We ran PET-OMat-S (machine-learned potential) on NiCo2Ga3 (space group P4/mmm) and found that its unit cell volume is 72.72 Å³ and its number of formula units Z is 1.